Calculated properties

DFT-HSE06 predicts that CdBe5Te6 in P31m has a unit cell volume of 289.6 Å³ and a number of formula units Z of 1.
DFT-PBEsol predicts that In4Al2PAs5 in P3m1 has a unit cell volume (12 atoms) of 310.6 Å³ and a volume per atom of 25.88 Å³.
r²SCAN+rVV10 predicts that Tl2CdU2Se6 in C2/m has a unit cell volume of 673.2 Å³ and a number of atoms in the cell of 22.
r²SCAN+U gives LiCa2PuO6 in P2_1/c a unit cell volume of 251.2 Å³, a number of formula units Z of 2 and a volume per atom of 12.56 Å³.
r²SCAN+rVV10 gives Tl2HgSnSe4 in I-42m a unit cell volume of 446.7 Å³ and a number of formula units Z of 2.
DFT-PBEsol predicts that Li3Te in Pm-3m has a unit cell volume of 70.91 Å³ and a number of atoms in the cell of 4.
DFT (LDA) gives MgMnTeO6 in P312 (remark: not the ground state) a unit cell volume of 93.02 Å³, a number of atoms in the cell of 9 and a volume per atom of 10.34 Å³.
DFT-r2SCAN gives AuHf7O16 in P1 a unit cell volume of 268.3 Å³ and a number of formula units Z of 1.
DFT-PBEsol gives ZrSnTe in P4/nmm a unit cell volume of 142.0 Å³, a number of atoms in the cell of 6 and a volume per atom of 23.66 Å³.
DFT-PBEsol gives In4GaTe5 in C2/m a unit cell volume (20 atoms) of 561.2 Å³ and a volume per atom of 28.06 Å³.
r²SCAN+rVV10 gives SrAu2Al2 in P4/nmm a unit cell volume (10 atoms) of 209.6 Å³.
MACE-MPA-0 (machine-learned potential) predicts that KTiZr2O6 in P4/mmm has a unit cell volume of 141.8 Å³ and a number of atoms in the cell of 10.
DFT-r2SCAN predicts that Ca2Mg2As2Se in R-3m has a unit cell volume (hexagonal axes) of 507.4 Å³ and a number of formula units Z of 3.
HISS gives A15 V3Ga in Pm-3n a unit cell volume of 105.1 Å³ and a number of atoms in the cell of 8.
r²SCAN+rVV10 predicts that AgSbSe in Pbca has a unit cell volume (24 atoms) of 615.4 Å³.
DFT-r2SCAN predicts that Ta3B2 in P4/mbm has a unit cell volume of 126.1 Å³ and a number of atoms in the cell of 10.
DFT-PBEsol gives KMn2F7 in Cmmm a unit cell volume (Z = 2) of 264.1 Å³.
r²SCAN+rVV10 gives C26H28Cl2CuN4O8 in P-1 a unit cell volume (Z = 1) of 630.7 Å³.
DFT-r2SCAN gives Sc5MgGa3 in P6_3/mcm a unit cell volume of 360.2 Å³ and a number of atoms in the cell of 18.
MACE-MPA-0 (machine-learned potential) gives Y6CAs2S3 in C2/m a unit cell volume (24 atoms) of 525.4 Å³.
PET-OMat-S (machine-learned potential) gives InAlTe3 in P6_3/mmc a unit cell volume (10 atoms) of 324.8 Å³.
PBE+U predicts that Na2W2O7 in Cmce has a unit cell volume (Z = 8) of 1335 Å³.
DFT-r2SCAN gives Ag4WO5 in I4/m a unit cell volume (Z = 2) of 276.4 Å³.
DFT-PBEsol gives In4As3P in Cm a unit cell volume of 439.4 Å³ and a number of formula units Z of 2.
DFT-r2SCAN predicts that ZrNb3Pd4Ga4 in Cm has a unit cell volume of 379.8 Å³ and a number of formula units Z of 2.
DFT-PBEsol gives tetragonal KBH4 a unit cell volume of 140.1 Å³, a number of atoms in the cell of 12 and a volume per atom of 11.68 Å³.
WC gives Cr2Cu3Ge in P6_3/mmc (remark: not the ground state) a unit cell volume (12 atoms) of 158.4 Å³.
DFT-PBEsol predicts that Cu2ZnZrS4 in I-42m has a unit cell volume (16 atoms) of 309.8 Å³ and a volume per atom of 19.36 Å³.
DFT-r2SCAN gives Ba4Au2AsP in P2/m a unit cell volume (8 atoms) of 298.6 Å³.
DFT-PBEsol predicts that Pd7Al in Fm-3m has a unit cell volume of 460.9 Å³ and a number of atoms in the cell of 32.
PET-OMat-S (machine-learned potential) predicts that TaRu5CoAl5 in I-4m2 has a unit cell volume of 329.0 Å³ and a number of formula units Z of 2.
PET-OMAD-S+D3(BJ) (machine-learned potential) gives pseudobrookite-type Al2TiO5 a unit cell volume (32 atoms) of 320.6 Å³ and a volume per atom of 10.02 Å³.